palmierite-type strontium orthovanadate by r²SCANh -> unit cell volume (hexagonal axes, Z = 3) 544.8 Å³, volume per atom 13.97 Å³
TiGeO<sub>4</sub> (space group P-42<sub>1</sub>m, #113) by r2SCAN -> unit cell volume 118.4 Å³, number of formula units Z 2, volume per atom 9.870 Å³
PtHg<sub>2</sub> (space group P4/mmm, #123) by AM05 -> unit cell volume (3 atoms) 65.46 Å³
hcp elemental erbium by HSEsol -> unit cell volume 60.98 Å³, number of atoms in the cell 2, volume per atom 30.49 Å³
ScHfCuZn (space group P4mm, #99) by PBEsol -> unit cell volume 68.19 Å³, number of atoms in the cell 4
LuCuSe<sub>2</sub> (space group R-3m, #166) by PET-MAD-S 1.6 (machine-learned potential) -> unit cell volume (hexagonal axes, 12 atoms) 327.1 Å³, volume per atom 27.26 Å³
SrCa<sub>2</sub>Zn<sub>3</sub> (space group P4/mmm, #123) by MACE-MPA-0 (machine-learned potential) -> unit cell volume 160.4 Å³, number of atoms in the cell 6, volume per atom 26.73 Å³
MnRhAs (space group P6<sub>3</sub>mc, #186) by PBEsol -> unit cell volume 88.46 Å³, number of atoms in the cell 6
SrCa<sub>2</sub>Pd (space group Cmcm, #63) by r2SCAN -> unit cell volume (16 atoms) 544.5 Å³
TbPtGa (space group Pnma, #62) by r2SCAN -> unit cell volume (12 atoms) 233.8 Å³
dilithium chromate (space group Cmcm, #63) by PBEsol -> unit cell volume (Z = 4) 298.0 Å³
BaIn<sub>2</sub>O<sub>4</sub> (space group P6<sub>3</sub>22, #182) by r2SCAN -> unit cell volume (14 atoms) 269.9 Å³, volume per atom 19.28 Å³
MgPdPtGe<sub>2</sub> (space group I-4m2, #119) by PBEsol -> unit cell volume (10 atoms) 178.3 Å³
In<sub>3</sub>AlAs<sub>3</sub>Sb (space group Pmm2, #25) by PET-OMAD-S (machine-learned potential) -> unit cell volume 226.8 Å³, number of atoms in the cell 8, volume per atom 28.35 Å³
GePb4C (space group Cm) by LDA -> unit cell volume (Z = 2) 323.6 Å³
triclinic bismuth orthoniobate by SevenNet-l3i5+D3(BJ) (machine-learned potential) -> unit cell volume 330.4 Å³, number of atoms in the cell 24